Simulation summary

* cobalt phosphosulfide (CoPS) (Pmn2₁): HSE06 theoretical band gap Eg 1.23 eV [observed: CoPS (pyrite-type derivative, tetragonal): band gap 0.4 eV (298 K)]
* NaCl-type strontia, at 9 GPa: PBEsol theoretical band gap Eg 3.08 eV [observed: SrO (rock-salt, Fm-3m) at ambient pressure: band gap 5.9 eV]
* In₅Te₆Cl₃ (Pm): HSE06 theoretical band gap Eg 1.41 eV
* Cs2HgO2 (I4/mmm): r2SCAN theoretical band gap Eg 2.59 eV
* Ca₃NSb (Pm-3m), +1.6% uniaxial strain along [001], other dimensions held: RPBE theoretical band gap Eg 0.49 eV
* indium oxyiodide (InOI) (Pca2₁): HSE06 with spin-orbit coupling theoretical band gap Eg 1.52 eV
* AlRaGeH (P3m1): r2SCANh theoretical band gap Eg 1.37 eV
* Zr₂ScO₅Br (P2₁/m): HSE06+D3 theoretical band gap Eg 3.89 eV